Computed values

formula	space group	case	method	remark	result
Ca2Ta2O7	Cmcm	-	r2SCAN	has imaginary modes	ε∞ 4.16; index of refraction (n) 2.04; double refraction 0.065; sub-gap reflectivity R 0.117; αe 18.0 Å³ per formula unit; wavenumber of the highest-lying longitudinal polar phonon 913 1/cm
C7H14ClN10NdO6	P-1	H vacancy, site 2i at 0.48 0.34 0.74, in equilibrium with the phases into which the crystal would decompose	r2SCAN+rVV10 with HSE06 band edges	further charges may be stable	formation energy ΔEf with the Fermi level at the center of the bandgap 1.11 eV
Sr3W2O9	C2/c	interstitial O	r2SCAN with HSE06 band edges	-	unpaired-spin count for q = +4 0.00; unpaired-spin count for q = +3 1; unpaired-spin count for q = +2 0.00; unpaired-spin count for q = 0 0.00; unpaired-spin count for q = -2 0.00
Hf3PtS7Se	P3m1	-	MACE-MPA-0+D3(BJ) (machine-learned potential)	-	lowest Γ-point phonon frequency excluding acoustic modes (imaginary reported as negative) 14.79 1/cm
CuSeO3	P21/c	-	r2SCAN	-	d ln μ/d ln V of the magnetic moment μ 0.02; inverse volume compressibility 44.3 GPa
rhombohedral SrCN2(01-12) grown on hexagonal MoS2(0001)	-	-	r2SCAN+rVV10	-	ideal work of separation 0.37 J m-2; minimum atom–atom distance between film and substrate 3.14 Å; interface dipole -0.47 eV
cubic CoSi(111) grown on hexagonal Mg(0001)	-	-	r2SCAN+rVV10	-	ideal work of separation 2.59 J m-2; minimum atom–atom distance between film and substrate 2.53 Å; work function difference (CoSi minus Mg) 1.19 eV
KIF2	R-3m	-	r2SCAN	-	formation energy per atom -1.98 eV per atom
F-43m AlP(110) on P-4m2 Ga2AsP(100) [zincblende (110)], fit 3	-	-	r2SCAN+rVV10	this method missed its lab check	ΔEv (AlP relative to Ga2AsP) -0.89 eV; ΔEc (AlP relative to Ga2AsP) -0.40 eV
SbO2F	Cc	S incorporated on the F sublattice (S_F)	HSE06	further charges may be stable	(+3/+1) level relative to the valence band maximum 1.50 eV; (+3/+1) level's depth below the conduction band minimum 1.74 eV; (+1/0) level relative to the valence band maximum 2.72 eV; (+1/0) level's depth below the conduction band minimum 0.51 eV; (0/-1) level relative to the valence band maximum 2.75 eV; (0/-1) level's depth below the conduction band minimum 0.49 eV
BaBi2Nb2O9	I4/mmm	-	r2SCAN with spin–orbit coupling	-	relaxation-time-normalized electrical conductivity of the undoped crystal parallel to the a axis at 900 K 0.00015 ×10¹⁸ per Ω m s
RbZrVF7	Cmcm	-	r2SCAN with spin–orbit coupling	-	magneto-crystalline anisotropy energy density K_MCA 0.019 MJ/m³
CsBr3	R-3m	-	PBEsol	-	lowest Γ-point phonon frequency excluding acoustic modes (imaginary reported as negative) 46.18 1/cm; average high-frequency dielectric constant 3.894; long-wavelength index of refraction (isotropic average) 1.973; signed birefringence (nε − nω) 0.722
Ni13In9	C2/m	In and Ni on each other's sites, charge: 0	r2SCAN	-	close anti-site pair energy 0.77 eV
LaMo3(BO3)4	R32	-	r2SCAN+U	-	dNN(B–O) 1.37 Å; dNN(Mo–O) 2.10 Å; dNN(La–O) 2.47 Å
La6AlGe2	Immm	-	r2SCAN	-	elastic constant C44 28.9 GPa; elastic constant C55 24.9 GPa; elastic constant C66 23.8 GPa
KSnO2	P21/c	-	HSE06	-	calculated minimum direct band gap 3.44 eV
LuHfNO2	Imma	-	MACE-MPA-0 (machine-learned potential)	-	formation energy per atom -2.82 eV per atom
LaAl12	I4/mmm	-	r2SCAN	-	average Bader volume per La atom 22.5 Å³; average Bader volume per Al atom 17.3 Å³
ZnMn4Se8	F-43m	-	r2SCAN	-	formation energy per atom -0.72 eV per atom
LaYPd2	P21/m	-	r2SCAN	-	ωp 3.84 eV; RMS Fermi velocity 4.40 ×10⁵ m/s; product of electrical resistivity ρ and carrier mean free path λ 15.8 ×10⁻¹⁶ Ω m²; smallest principal plasma frequency 2.95 eV; maximum plasma frequency 4.64 eV; ρλ product along the best axis 11.1 ×10⁻¹⁶ Ω m²
YZn2Sn2	Cmcm	-	r2SCAN	-	Fermi-level density of states g(EF) in the presence of SOC 0.26 per eV per atom
Ba2GaGeAs	P21/m	-	r2SCAN+rVV10	-	As-4p N(EF) per eV per As atom 0.017
HfSiO4	I41/amd	interstitial Cl (Cl_i), at the chemical potential limit most favorable to the defect	r2SCAN with HSE06 band edges	-	E_f(q = +5, EF = E_VBM) 1.57 eV; E_f(q = +4, EF = E_VBM) 1.40 eV; E_f(q = +2, EF = E_VBM) 4.18 eV; E_f(q = +1, EF = E_VBM) 4.90 eV; E_f(q = 0, EF = E_VBM) 7.58 eV; E_f(q = -1, EF = E_VBM) 10.15 eV